Au2S in P4/nmm by r2SCAN+rVV10 -> magnetization M 0.00 μB per atom
Pb2HfO4 in P42/mbc by r²SCAN -> lowest optical-branch frequency at the BZ center (negative for an imaginary mode) 33.40 cm^-1, orientationally averaged electronic relative permittivity εr,∞ 4.734, n∞ (orientational average) 2.176, refractive index difference ne − no 0.050